Computed values

formula; symmetry; system; functional; result
Mn-Ag compound MnAg3; #123; -; PBEsol+DMFT; "largest paramagnetic-state d-shell local moment at long times 3.848 μ_B; largest instantaneous d-shell magnetic moment 3.906 μ_B"
Fe-Co-Pt-Ni compound FeCoPtNi; #119; (1 0 0)-oriented surface, slab thickness = 5.5 Å; PBEsol+DMFT; "largest paramagnetic-state d-shell local moment at long times 2.838 μ_B; largest instantaneous d-shell magnetic moment 2.954 μ_B"
W-Ru-Co compound WRu2Co; #123; -; PBEsol+DMFT; "largest paramagnetic-state d-shell local moment at long times 0.202 μ_B; largest instantaneous d-shell magnetic moment 1.532 μ_B; QP mass enhancement 1.284"
niobium(IV) sulfide; #160; -; PBEsol+DMFT; "largest paramagnetic-state d-shell local moment at long times 0.264 μ_B; largest instantaneous d-shell magnetic moment 1.695 μ_B; QP mass enhancement 1.146"